CdSe(0001) with a TiB overlayer; r2SCAN with HSE06 band edges (remark: this method failed its lab check); electron injection barrier: -0.51 eV; hole injection barrier: 1.92 eV
AuIn₃Ni₆Sn₂ (Pmm2, #25); r2SCAN+SOC; mean density of states in a window of roughly ±0.4 eV centred on EF: 0.604 states/eV per atom
HoNi₁₀Si₂ (P4/nmm, #129); r²SCAN; 5d-projected local density of states at the Fermi level per eV per holmium atom: 0.19; 3d-projected local density of states at the Fermi level per eV per nickel atom: 0.82; 3p-projected local density of states at the Fermi level per eV per silicon atom: 0.23
LiPd(101̄0)/Cu₂ZnSiTe₄(001) interface; r2SCAN+rVV10; shortest nearest-neighbor distance across the interface: 2.59 Å; interfacial dipole shift: -0.42 eV
La2Zn2O5 (Pnma), interstitial H; HSE; transition level ε(-/+) measured from the VBM: 1.97 eV; transition level ε(-/+) measured down from the CBM: 1.43 eV
Ca₂Cu₇Ga (P4̄m2, #115); r²SCAN; magnitude of the Ga quadrupole coupling constant: 8.11 MHz; Ga NQR frequency ν_NQR (highest line): 4.06 MHz
InGaSeS (P-3m1); HSE06, with r2SCAN's spin-orbit correction; calculated photodiode band gap: 1.70 eV
Cu₂MnPt₅ (I4/mmm, #139); r²SCAN; shear modulus μ: 82.5 GPa; tensile modulus: 220 GPa; Poisson's coefficient ν: 0.33; density ρ: 16.9 g cm⁻³; bulk modulus: 218 GPa; universal anisotropy index A^U: 0.54